Computed values

According to r²SCAN and r²SCAN+rVV10, Ba₂Cu₂S₃ (C2/m, #12) has a static dielectric constant ε_0 of 11.0.

At the PBEsol level, In2Al3GaAs4P2 (Cm) (remark: doubtful) shows a static dielectric constant ε_0 of 13.6.